First-principles data

Within HSE06 hybrid DFT, Hf-site Ta in K2HfH6 (#189) is found to have a charge-state transition level (0/+1) referenced to the VBM of 4.04 eV, a charge-state transition level (0/+1) under the CBM of 0.85 eV, a charge-state transition level (−1/0) referenced to the VBM of 4.36 eV and a charge-state transition level (−1/0) under the CBM of 0.52 eV. Within r2SCAN+rVV10 with HSE06 band edges, Be-site Al in ZnBeTe2 (#31) is found to have a charge-state transition level (−1/+1) referenced to the VBM of 2.21 eV and a charge-state transition level (−1/+1) under the CBM of 0.41 eV. Ti-site Nb in CaTi2O5 (#55) (Wyckoff position 4h (0.12, 0.64, 0.5)) was studied in DD-RSH-CAM, where its charge-state transition level (+1/+2) referenced to the VBM equals 0.62 eV and its charge-state transition level (+1/+2) under the CBM equals 4.90 eV. A Li interstitial in monoclinic HfO2 (#14) was studied in r2SCAN meta-GGA (remark: some electrons of Li_i(-1) may be the host's own), where its charge-state transition level (−1/+1) referenced to the VBM equals 4.61 eV. Ca-site Li in perovskite CaZrS3 was studied in r2SCAN with HSE06 band edges, where its charge-state transition level (−1/+1) referenced to the VBM equals 0.52 eV and its charge-state transition level (−1/+1) under the CBM equals 1.51 eV. Within r2SCAN with HSE06 band edges, a Si monovacancy in chalcopyrite ZnSiAs2 (remark: further charges may be stable) is found to have a charge-state transition level (+1/+2) referenced to the VBM of 0.14 eV, a charge-state transition level (+1/+2) under the CBM of 1.63 eV, a charge-state transition level (0/+1) referenced to the VBM of 0.42 eV, a charge-state transition level (0/+1) under the CBM of 1.34 eV, a charge-state transition level (−2/0) referenced to the VBM of 1.05 eV and a charge-state transition level (−2/0) under the CBM of 0.72 eV. Within r2SCAN with HSE06 band edges, P-site C in BaP10 (#36) (at (0, 0.45, 0.94), Wyckoff 4a) is found to have a charge-state transition level (0/+1) referenced to the VBM of 0.19 eV, a charge-state transition level (0/+1) under the CBM of 1.76 eV, a charge-state transition level (−1/0) referenced to the VBM of 0.69 eV and a charge-state transition level (−1/0) under the CBM of 1.26 eV. O on N's site in InAlN2 (Pmc21) (site 2b at 0.5 0.37 0.15) was studied in HSE06 hybrid DFT, where its charge-state transition level (0/+1) referenced to the VBM equals 2.48 eV and its charge-state transition level (0/+1) under the CBM equals 0.03 eV. A Se-on-S antisite defect in 1T-SnSeS was studied in HSE06 hybrid DFT (remark: further charges may be stable), where its charge-state transition level (0/+2) referenced to the VBM equals 0.01 eV and its charge-state transition level (0/+2) under the CBM equals 1.61 eV. O-site Cl in melt-quenched amorphous O-Hf-Si (16.7 at.% Hf and 16.7 at.% Si, balance O) (site-averaged) was studied in r2SCAN meta-GGA (remark: the same calculation in HSE06 failed its lab check; a learned potential made the glass), where its charge-state transition level (0/+1) referenced to the VBM equals 4.05 eV, its charge-state transition level (−1/0) referenced to the VBM equals 2.81 eV and its charge-state transition level (−1/+1) referenced to the VBM equals 3.43 eV. A H interstitial in Ag2Al2Te3Se (#5) was studied in HSE06 hybrid DFT, where its charge-state transition level (−1/+1) referenced to the VBM equals 0.86 eV and its charge-state transition level (−1/+1) under the CBM equals 1.21 eV. A H interstitial in Ba2Ca(BO3)2 (#12) was studied in HSE06 hybrid DFT, where its charge-state transition level (−1/+1) referenced to the VBM equals 3.60 eV and its charge-state transition level (−1/+1) under the CBM equals 2.30 eV.